Computed values

ZrCuTlS$_{3}$ (space group Cmcm, orthorhombic) | r2SCAN | bulk elastic modulus: 47 GPa